{"formula": "CoPd", "sg": "R-3m", "xc": "r²SCAN", "volume of the unit cell (hexagonal axes, Z = 6) [Å³]": 156.8, "volume per atom [Å³]": 13.07}
{"formula": "Pb2Cd2SnSe5", "sg": "R3m", "xc": "PET-MAD-S 1.6 (machine-learned potential)", "cell volume (hexagonal axes) [Å³]": 1581, "number of atoms in the cell": 60, "volume per atom [Å³]": 26.35}
{"formula": "PbSi4O9", "sg": "P-6c2", "xc": "GGA-PBEsol", "cell volume V (28 atoms) [Å³]": 336.9}
{"formula": "NaLa2TaO6", "sg": "P21/c", "xc": "r2SCAN+SOC", "cell volume V [Å³]": 277.4, "number of atoms in the cell": 20, "volume per atom [Å³]": 13.87}
{"formula": "HfIr6Sn", "sg": "P4/mmm", "xc": "GGA-PBEsol", "unit cell volume (8 atoms) [Å³]": 121.3}
{"formula": "Mn3Sn2Ge", "sg": "P6/mmm", "xc": "r²SCAN", "conventional cell volume [Å³]": 108.1, "number of formula units Z": 1}
{"formula": "BaInAlSe4", "sg": "Ama2", "xc": "r2SCAN+rVV10", "volume of the unit cell [Å³]": 835.8, "number of formula units Z": 4}
{"formula": "Ta3Co2Si2P", "sg": "Cmcm", "xc": "r²SCAN", "unit cell volume [Å³]": 427.5, "number of atoms in the cell": 32, "volume per atom [Å³]": 13.36}
{"formula": "Cu3AgBr4", "sg": "P-43m", "xc": "r²SCAN", "unit cell volume [Å³]": 195.0, "number of atoms in the cell": 8}
{"formula": "Cu2In3", "sg": "P-3m1", "xc": "r²SCAN", "cell volume V [Å³]": 96.26, "number of atoms in the cell": 5}
{"formula": "Ge4HfSn2SiO16", "sg": "P1", "xc": "GGA-PBEsol", "volume of the conventional unit cell [Å³]": 395.4, "number of atoms in the cell": 24}
{"formula": "YAlSe3", "sg": "P3m1", "xc": "r2SCAN+D3(BJ)", "unit cell volume (5 atoms) [Å³]": 132.5}
{"formula": "NiC2N2SeS", "sg": "Cm", "xc": "r2SCAN+rVV10", "unit-cell volume (14 atoms) [Å³]": 229.5}
{"formula": "BiFeO3 (bismuth iron oxide)", "sg": "Pbam", "xc": "r2SCAN+U", "unit-cell volume [Å³]": 260.4, "number of formula units Z": 4}
{"formula": "WO2(TeO3)", "sg": "Cc", "xc": "r²SCAN", "unit cell volume [Å³]": 395.1, "number of formula units Z": 4, "volume per atom [Å³]": 14.11}
{"formula": "Ti2RuCu", "sg": "P4/mmm", "xc": "SevenNet-0 (machine-learned potential)", "volume of the unit cell (4 atoms) [Å³]": 58.71, "volume per atom [Å³]": 14.68}
{"formula": "Li2ZrTeO6", "sg": "R3", "xc": "GGA-PBEsol", "cell volume V (hexagonal axes) [Å³]": 323.0, "number of formula units Z": 3}
{"formula": "α-cristobalite silicon(IV) oxide", "xc": "GGA-PBE", "unit cell volume (12 atoms) [Å³]": 183.6}
{"formula": "InGaN2", "sg": "P-4m2", "xc": "MACE-MPA-0 (machine-learned potential)", "unit cell volume [Å³]": 54.99, "number of formula units Z": 1, "volume per atom [Å³]": 13.75}
{"formula": "HfGe2Si3N8", "sg": "Cm", "xc": "GGA-PBE", "conventional cell volume (28 atoms) [Å³]": 280.9}
{"formula": "Mg3Ga8Al2Sn3P16", "sg": "Pmn21", "xc": "r²SCAN", "cell volume V [Å³]": 1407, "number of formula units Z": 2}
{"formula": "Co3Au3Ag2", "sg": "Pm", "xc": "MACE-MPA-0 (machine-learned potential)", "unit-cell volume [Å³]": 126.3, "number of formula units Z": 1}
{"formula": "In6NP3As2", "sg": "Cm", "xc": "r²SCAN", "volume of the unit cell (Z = 2) [Å³]": 592.1, "volume per atom [Å³]": 24.67}
{"formula": "zinc-blende aluminum monophosphide", "sg": "F-43m", "xc": "vdW-DF2", "unit-cell volume (8 atoms) [Å³]": 172.6}
{"formula": "tetragonal strontium titanium trioxide", "sg": "I4/mcm", "xc": "GGA-PBE", "unit cell volume [Å³]": 243.6, "number of formula units Z": 4}
{"formula": "PdAg6", "sg": "R-3m", "xc": "PET-OMat-S (machine-learned potential)", "volume of the unit cell (hexagonal axes, Z = 3) [Å³]": 367.3}
{"formula": "Mg8SeSTe6", "sg": "Pm", "xc": "TPSS", "unit cell volume [Å³]": 507.1, "number of formula units Z": 1}
{"formula": "Ac2AlVO6", "sg": "Fm-3m", "xc": "HSE", "unit cell volume [Å³]": 476.8, "number of atoms in the cell": 40, "volume per atom [Å³]": 11.92}
{"formula": "Cs2SnBrCl5", "sg": "I4mm", "xc": "GGA-PBEsol", "conventional cell volume [Å³]": 568.6, "number of formula units Z": 2}
{"formula": "AcBiTe", "sg": "P4/nmm", "xc": "optB86b-vdW", "conventional cell volume [Å³]": 208.9, "number of formula units Z": 2}
{"formula": "Y2PtSi", "sg": "Amm2", "xc": "r²SCAN", "unit cell volume (8 atoms) [Å³]": 178.6}
{"formula": "NiCo", "sg": "Pm-3m", "xc": "SCAN+rVV10", "volume of the unit cell [Å³]": 21.81, "number of formula units Z": 1, "volume per atom [Å³]": 10.91}